According to r2SCAN, against HSE06's band edges, Pd_i in rhombohedral AlBiO3 [R3c, rhombohedral] has a donor level below the CBM of 0.93 eV and a min(ET − EV, EC − ET) for the deepest defect level of 1.28 eV.